{"compound": "monoclinic Gd2MgSiO6", "space_group": "P21/c", "system": "temperature: 300", "method": "r²SCAN", "four-phonon contribution to the total scattering rate of heat-carrying phonons at room temperature (BTE, r2SCAN) [%]": 4.1, "cutoff MFP giving half of the total lattice thermal conductivity at room temperature by the BTE with the r2SCAN meta-GGA [nm]": 88.2}